DFT results

With DFT (r2SCAN), we obtain for Be$_{2}$Zr$_{3}$B$_{4}$ in C2/m, #12 a unit cell volume of 201.4 Å³ and a number of formula units Z of 2.
With DFT (PBEsol), we obtain for CdZn3S4 in Amm2 a conventional cell volume (16 atoms) of 346.6 Å³ and a volume per atom of 21.66 Å³.
With rVV10, we obtain for Ta$_{4}$Se$_{3}$S$_{5}$ in P3m1, #156 a unit cell volume of 252.8 Å³ and a number of atoms in the cell of 12.
With AM05, we obtain for AgTi in Pm$\bar{3}$m, #221 a cell volume V (Z = 1) of 33.75 Å³.
Calculations on β-cristobalite SiO$_{2}$ in I$\bar{4}$2d, #122 with BKS (force field) (remark: doubtful) yield a cell volume V (12 atoms) of 203.1 Å³.
With r2SCANh, we obtain for Sn$_{15}$BeMg$_{15}$SiP$_{32}$ in P$\bar{4}$, #81 a volume of the unit cell of 1551 Å³, a number of atoms in the cell of 64 and a volume per atom of 24.23 Å³.
With DFT (r2SCAN), we obtain for IrW$_{2}$B$_{6}$ in Cmcm, #63 a conventional cell volume of 337.0 Å³ and a number of formula units Z of 4.
Calculations on RuSi2 in Fm-3m with PET-OMat-S (machine-learned potential) yield a volume of the conventional unit cell of 183.1 Å³ and a number of atoms in the cell of 12.